DFT results

crystal & symmetry & case & method & energy of Mn²⁺'s emission from r2SCAN+U [eV] \\
\hline
zinc metatitanate & Imma, #74 & - & r2SCAN+U, scaled to measurement & 2.38 \\
Mg2ZnTeO6 & Pna21 & ion: Mn2+, site: Zn & r2SCAN+U, scaled to measurement & 2.21 \\